When Cr₂NiAu₃Pd₂ [Fmmm] is calculated with r2SCAN (remark: another spin order may be lower), the net magnetic moment is 7.59 μB per formula unit.
We ran PBEsol on EuAuAs [P6₃/mmc] and found that its net magnetic moment is 6.99 μB per formula unit.
We ran r2SCAN on HfFe₆Sn₆ [P6/mmm] (remark: not the ground state) and found that its net magnetic moment is 15.30 μB per formula unit.
We ran PW91 on Pb₂RuNbO₆ [P4/mmm] (remark: another spin order may be lower) and found that its net magnetic moment is 1.10 μB per formula unit.
We ran r2SCAN on Co₅Pt [R32] and found that its net magnetic moment is 9.59 μB per formula unit.
When LiSrBi [Pnma] is calculated with r2SCAN, the net magnetic moment is 0.00 μB per formula unit.
When FePd₂Cu [P4/mmm] is calculated with WC (remark: other calculations of this phase find no net moment), the net magnetic moment is 3.46 μB per formula unit.
When B20 chromium monogermanide is calculated with HSE12 (remark: other calculations of this phase find no net moment), the net magnetic moment is 3.71 μB per formula unit.
We ran r2SCAN+rVV10 on gold(I) sulfide [Pn3̄m] and found that its net magnetic moment is 0.00 μB per formula unit.
When HfIr2 [I41/amd] is calculated with PBEsol, the net magnetic moment is 0.00 μB per formula unit.
We ran r2SCAN on La₃SnO [Pm3̄m] and found that its net magnetic moment is 0.00 μB per formula unit.
We ran r2SCAN+rVV10 on La₂Th₂Pu [I4/mmm] and found that its net magnetic moment is 6.71 μB per formula unit.
When CsFeO₂ [Pbcm] is calculated with r2SCAN+U, the net magnetic moment is 0.00 μB per formula unit.
We ran r2SCAN+rVV10 on thallium indium disulfide-II and found that its net magnetic moment is 0.00 μB per formula unit.
We ran r2SCAN+U on Y₁₆Mo₁₅SbO₄₈ [P1̄] and found that its net magnetic moment is 3.00 μB per formula unit.
When Ti₇Ta₈RuC₁₆ [P1̄] is calculated with r2SCAN, the net magnetic moment is 0.00 μB per formula unit.
We ran r2SCAN on L10-ordered MnGa and found that its net magnetic moment is 0.00 μB per formula unit.
We ran r2SCAN on TlIrCrO₆ [P312] (remark: doubtful) and found that its net magnetic moment is 0.00 μB per formula unit.
When Cu₅RuBr₁₂ [C2/m] is calculated with r2SCAN+U+rVV10, the net magnetic moment is 0.00 μB per formula unit.
When Li₂YAlO₄ [I4̄2m] is calculated with HSE06, the net magnetic moment is 0.00 μB per formula unit.
We ran r2SCAN+U on MgMnSi2O6 [Pbca] and found that its net magnetic moment is 0.00 μB per formula unit.
When La12Ru36Si23B [P-6m2] is calculated with r2SCAN, the net magnetic moment is 0.00 μB per formula unit.
When Ba₂CrGaO₅ [Imma] is calculated with PBE+U, the net magnetic moment is 0.00 μB per formula unit.
We ran rSCAN on CdMnSeTe [R3̄m] (remark: another spin order may be lower) and found that its net magnetic moment is 4.14 μB per formula unit.